First-principles data

BEEF-vdW run on rock-salt PuBi (remark: not the ground state) finished: volume of the unit cell (Z = 4) = 276.2 Å³, volume per atom = 34.53 Å³
SevenNet-l3i5 (machine-learned potential) run on Co2Ga3 [P-3m1] finished: conventional cell volume = 69.65 Å³, number of formula units Z = 1
DFT-r2SCAN run on TbNi2Si2 [I4/mmm] finished: cell volume (Z = 2) = 148.2 Å³, volume per atom = 14.82 Å³
MACE-MPA-0 (machine-learned potential) run on In5AlPSb5 [Cm] finished: unit cell volume = 797.9 Å³, number of formula units Z = 2
mBEEF run on Ti4SnSb [P-6m2] finished: unit cell volume (6 atoms) = 107.1 Å³, volume per atom = 17.86 Å³
PBE+D3(BJ) run on WSnS3Se [Pm] finished: conventional cell volume (12 atoms) = 253.8 Å³, volume per atom = 21.15 Å³
DFT-r2SCAN run on YAlO2S [P4mm] finished: unit-cell volume = 72.85 Å³, number of formula units Z = 1
BEEF-vdW run on Cu4SiGeTe6 [Cm] finished: unit cell volume (24 atoms) = 670.8 Å³, volume per atom = 27.95 Å³
DFT-r2SCAN run on anatase TiO2 [I41/amd] finished: cell volume = 136.8 Å³, number of atoms in the cell = 12, volume per atom = 11.40 Å³
DFT-PBE run on ScInAlN3 [Imm2] finished: unit cell volume (Z = 2) = 132.8 Å³
r2SCAN+U run on La2NiVO6 [P21/c] finished: unit cell volume = 239.4 Å³, number of atoms in the cell = 20, volume per atom = 11.97 Å³
LAK run on CdHg2Se3 [P3m1] finished: volume of the conventional unit cell (Z = 1) = 186.8 Å³, volume per atom = 31.13 Å³